Computed values

r²SCAN predicts that HfZr2Ir [I-42m] has a DOS at EF with SOC of 0.96 per eV per atom and an atomisation energy per atom including spin-orbit effects of 6.48 eV/atom.